Simulation summary

With DFT-PBEsol, we obtain for B2NP [P3m1] a formation enthalpy of -0.3 eV per atom. Calculations on BiTiWO6 [C2] with r2SCAN+U yield a formation enthalpy of -2.3 eV per atom.